Computed values

At the hybrid DFT (HSE06) level, Co3IrGeSi3 [R3] shows a cell volume per atom of 11 Å³/atom.
At the MACE-MPA-0 (machine-learned potential) level, SnGe2SiSe8 [P-4] shows a cell volume per atom of 30 Å³/atom.
According to HSE12, MgCd3S2Te2 [No. 38] has a cell volume per atom of 29 Å³/atom.
At the DFT (r2SCAN) level, Mg2Cd3S4Se [I-4m2] shows a cell volume per atom of 25 Å³/atom.
According to DFT (r2SCAN), LaCrAs2 [No. 166] has a cell volume per atom of 22 Å³/atom.
At the r²SCAN+U level, Ag2NiFeF7 [No. 74] shows a cell volume per atom of 13 Å³/atom.
According to PET-OMat-S (machine-learned potential), ZnGe [No. 12] has a cell volume per atom of 20 Å³/atom.
According to DFT (r2SCAN), Li10B14O25Cl2 [No. 196] has a cell volume per atom of 9 Å³/atom.